HSE06 run on BeSrS2 (I-42d, No. 122) finished: cell volume = 322.6 Å³, number of atoms in the cell = 16, volume per atom = 20.16 Å³
r²SCAN run on Ni2PtPd5Co4 (P1, No. 1) finished: volume of the unit cell (Z = 1) = 158.2 Å³, volume per atom = 13.19 Å³